Formula & Symmetry & Case & Theory & Remark & Emission width at 300 K (hole capture at charge 0) [eV] \\
\hline
double perovskite Sr₂NdTaO₆ & - & Nd-on-Sr antisite defect & r2SCAN with HSE06 band edges & further charges may be stable & 0.64 \\
hafnium pyrovanadate & Pa-3, no. 205 & Mo atom occupying a vanadium lattice site & r2SCAN with HSE06 band edges & further charges may be stable & 0.72 \\